Formula & Symmetry & Case & Method & Work function Φ [eV] \\
\hline
monoclinic Y₂Co₃Si₅ (yttrium cobalt silicide) & C2/c, #15 & (110)-oriented surface, outermost layer Y, subsurface Si & r²SCAN & 3.38 \\
trigonal Os-Ir compound OsIr₂ & P-3m1, #164 & (0001)-oriented surface & r2SCAN+rVV10 & 5.32 \\
epsilon-Ag₃Sn & - & (001)-oriented surface, outermost layer AgSn, subsurface 2 Ag & r²SCAN & 4.35 \\
tetragonal DyOs₂Si₂ (dysprosium osmium silicide) & I4/mmm, #139 & (101)-oriented surface, outermost layer Dy, subsurface Os & r²SCAN & 3.16 \\
tetragonal Zr₃Se (zirconium selenide) & P4₂/n, #86 & (211)-oriented surface & r²SCAN & 3.59 \\
tetragonal SrCo₂Ge₂ (strontium cobalt germanide) & I4/mmm, #139 & (101)-oriented surface, outermost layer Ge, subsurface Co & r²SCAN & 4.32 \\
tetragonal ScCo₂RuC (scandium cobalt ruthenium carbide) & P4/mmm, #123 & (001)-oriented surface, outermost layer ScRu, subsurface Co₂C & r²SCAN & 4.37 \\
hexagonal GdAgGe (gadolinium silver germanide) & P-62m, #189 & (10-10)-oriented surface, outermost layer GdAgGe, subsurface Ag & r²SCAN & 3.47 \\
monoclinic Ti₃TaO₈ (titanium tantalum oxide) & P2, #3 & (001)-oriented surface, outermost layer 2 O, subsurface Ti, Ti, 2 O, 2 O and Ta & r²SCAN & 4.14 \\
tetragonal Tc-Ni compound TcNi & I4₁/amd, #141 & (111)-oriented surface, spin polarisation off & r²SCAN & 4.55 \\
trigonal Ti₆O₂N & P-31m, #162 & (0001)-oriented surface, outermost layer a half-occupied layer of O, subsurface 3 Ti & r²SCAN & 4.13 \\
trigonal AgTi₃S₆ (silver titanium sulfide) & P-31c, #163 & (0001)-oriented surface, outermost layer Ag, subsurface 3 S & r²SCAN & 3.08 \\
tetragonal Ba-Au-Ga compound BaAu₃Ga₄ & P4/mmm, #123 & (111)-oriented surface & r²SCAN & 3.79 \\
trigonal Co₇Ge₂ (cobalt germanide) & P-3m1, #164 & (01-12)-oriented surface & r²SCAN & 4.55 \\
tetragonal Ta-Nb-Re compound Ta₄NbRe₃ & P4/mmm, #123 & (110)-oriented surface & GGA-PBEsol & 4.66 \\
TiNiGe & Pnma & (010) surface, 7.4 Å film & rVV10 & 4.60 \\